- Fe3GaN (space group Pm-3m): MACE-MPA-0 (machine-learned potential) volume of the unit cell 53.06 Å³, number of atoms in the cell 5